DFT (r2SCAN) predicts that KSn2(PO4)3 (space group R-3) has an occupation n_3p per P atom of 1.1, a centroid of the occupied P 3p PDOS (E_VBM = 0) of -4.82 eV, an occupation n_2p per O atom of 5.1 and a centroid of the occupied O 2p PDOS (E_VBM = 0) of -2.48 eV.
DFT (r2SCAN) predicts that Y₈CTe₄S₃ (space group #166) has an occupation n_4d per Y atom of 2.1, an occupation n_2p per C atom of 3.4, an E_F-referenced center of mass of the occupied C 2p partial DOS of -2.61 eV, an occupation n_5s per Te atom of 1.6, an E_F-referenced center of mass of the occupied Te 5s partial DOS of -12.33 eV and an occupation n_5p per Te atom of 4.6.
DFT (r2SCAN) predicts that Ba₄SnP (space group #123) has an occupation n_3p per P atom of 4.9 and an E_F-referenced center of mass of the occupied P 3p partial DOS of -2.38 eV.
r²SCAN+rVV10 predicts that BiCu₂Se₃ (space group #12) has an occupation n_6s per Bi atom of 1.9, an E_F-referenced center of mass of the occupied Bi 6s partial DOS of -10.63 eV, an occupation n_6p per Bi atom of 2.4, an occupation n_3d per Cu atom of 9.7, an E_F-referenced center of mass of the occupied Cu 3d partial DOS of -2.37 eV and an occupation n_4p per Se atom of 4.6.
DFT (r2SCAN) predicts that Ca₂Au₃In₆ (space group #189) has an occupation n_5d per Au atom of 9.6, an E_F-referenced center of mass of the occupied Au 5d partial DOS of -4.92 eV, an occupation n_5s per In atom of 1.2, an E_F-referenced center of mass of the occupied In 5s partial DOS of -5.55 eV, an occupation n_5p per In atom of 2.3 and an E_F-referenced center of mass of the occupied In 5p partial DOS of -3.03 eV.
DFT (r2SCAN) predicts that Zn₇V₃O₁₂(SO₄)(OH)₃ (space group #186) has an occupation n_3p per S atom of 1.2, a centroid of the occupied S 3p PDOS (E_VBM = 0) of -6.80 eV, an occupation n_2p per O atom of 5.0 and a centroid of the occupied O 2p PDOS (E_VBM = 0) of -2.87 eV.
r²SCAN+rVV10 gives C36H30O6 (space group P-1) an occupation n_2p per C atom of 2.7, a centroid of the occupied C 2p PDOS (E_VBM = 0) of -5.53 eV, an occupation n_1s per H atom of 0.7, a centroid of the occupied H 1s PDOS (E_VBM = 0) of -6.27 eV, an occupation n_2p per O atom of 4.1 and a centroid of the occupied O 2p PDOS (E_VBM = 0) of -6.12 eV.
DFT (r2SCAN) gives Sc₂CuAgSn₂ (space group #156) an occupation n_3d per Sc atom of 1.9, an E_F-referenced center of mass of the occupied Sc 3d partial DOS of -2.13 eV, an occupation n_3d per Cu atom of 9.7, an E_F-referenced center of mass of the occupied Cu 3d partial DOS of -3.57 eV, an occupation n_4d per Ag atom of 9.7 and an E_F-referenced center of mass of the occupied Ag 4d partial DOS of -5.88 eV.
DFT (r2SCAN) predicts that Nb3Ni5Sb5 (space group C2) has an occupation n_4d per Nb atom of 4.4, a centroid of the occupied Nb 4d PDOS (E_VBM = 0) of -2.66 eV, an occupation n_3d per Ni atom of 8.8, a centroid of the occupied Ni 3d PDOS (E_VBM = 0) of -2.32 eV, an occupation n_5s per Sb atom of 1.6 and a centroid of the occupied Sb 5s PDOS (E_VBM = 0) of -9.81 eV.
DFT (r2SCAN) predicts that La₂ScAg₂ (space group #127) has an occupation n_4d per Ag atom of 9.7 and an E_F-referenced center of mass of the occupied Ag 4d partial DOS of -5.33 eV.
DFT (r2SCAN) gives V₈AlGe₂ (space group #12) an occupation n_3d per V atom of 4.0, an E_F-referenced center of mass of the occupied V 3d partial DOS of -1.64 eV, an occupation n_3p per Al atom of 2.5, an E_F-referenced center of mass of the occupied Al 3p partial DOS of -2.93 eV, an occupation n_4s per Ge atom of 1.4 and an E_F-referenced center of mass of the occupied Ge 4s partial DOS of -9.67 eV.
DFT (r2SCAN) predicts that BaSrYBiO₆ (space group #216) has an occupation n_5p per Ba atom of 5.9, a centroid of the occupied Ba 5p PDOS (E_VBM = 0) of -10.74 eV, an occupation n_4d per Y atom of 1.4, a centroid of the occupied Y 4d PDOS (E_VBM = 0) of -2.26 eV, an occupation n_6s per Bi atom of 0.9 and a centroid of the occupied Bi 6s PDOS (E_VBM = 0) of -8.15 eV.
r²SCAN+rVV10 gives NiInTe₂ (space group #122) an occupation n_3d per Ni atom of 8.9, an E_F-referenced center of mass of the occupied Ni 3d partial DOS of -1.55 eV, an occupation n_5s per In atom of 1.2, an E_F-referenced center of mass of the occupied In 5s partial DOS of -5.97 eV, an occupation n_5p per In atom of 1.7 and an occupation n_5s per Te atom of 1.7.
DFT (r2SCAN) predicts that Pd8GaSn2 (space group Immm) has an occupation n_5s per Sn atom of 1.3, an E_F-referenced center of mass of the occupied Sn 5s partial DOS of -8.14 eV, an occupation n_5p per Sn atom of 2.5 and an E_F-referenced center of mass of the occupied Sn 5p partial DOS of -3.91 eV.
DFT (r2SCAN) gives Mg3Ni20B6 (space group Fm-3m) an occupation n_3d per Ni atom of 8.9, an E_F-referenced center of mass of the occupied Ni 3d partial DOS of -1.94 eV, an occupation n_2p per B atom of 2.9 and an E_F-referenced center of mass of the occupied B 2p partial DOS of -4.60 eV.
DFT (r2SCAN) gives Pd₅CdP (space group #123) an occupation n_4d per Pd atom of 9.3, an E_F-referenced center of mass of the occupied Pd 4d partial DOS of -2.73 eV, an occupation n_4d per Cd atom of 10, an E_F-referenced center of mass of the occupied Cd 4d partial DOS of -8.52 eV, an occupation n_3p per P atom of 3.4 and an E_F-referenced center of mass of the occupied P 3p partial DOS of -5.20 eV.